First-principles data

Calculations on InLaS3 (Pnma) with HSE06 + SOC yield a undoped Seebeck coefficient (b, 900 K) of -471 μV/K and a undoped Seebeck coefficient (c, 900 K) of -930 μV/K.

Calculations on the 1s core orbital of oxygen in ZnMg5O6 (C2/m) (reference: IrO2, in space group 136) with r²SCAN yield a binding energy from the valence band top of 528.56 eV, a binding energy shift of -1.44 eV, an initial state part of the shift of -3.71 eV and a screening part of the shift of 2.28 eV.

Calculations on C11H12N4O3S (P-1) with r2SCAN+rVV10 yield an elastic constant (C45) of 0.4 GPa, an elastic constant (C46) of 3.4 GPa and an elastic constant (C56) of 0.3 GPa.

With HSE06, we obtain for GaIn3P2Sb2 (C2/m) (on the lattice of In3GaAs2Sb2) a lowest optical phonon at the zone centre (negative if imaginary) of -101.1 cm⁻¹.

Calculations on InY2La2 (R-3m) with r²SCAN yield a mean Bader charge (La) of 0.81 e, a mean Bader charge (Y) of 0.22 e and a mean Bader charge (In) of -2.05 e.

With r2SCAN + SOC, we obtain for TiTaMnCo (P4mm) a magnetic anisotropy constant of -0.38 MJ/m³, a magnetic anisotropy energy of -0.13 meV per magnetic atom and a spin magnetisation of 0.21 T.

Calculations on Cu2V7S12 (P-1) with r²SCAN yield a net magnetic moment of 0.62 μB per atom.

With r2SCAN+rVV10, we obtain for C18H12Br4 (P-1) a calculated band gap of 1.42 eV.